DFT results

CdI2-type HfS2 by PBE+D3(BJ) -> unit cell volume 64.94 Å³, number of atoms in the cell 3, volume per atom 21.65 Å³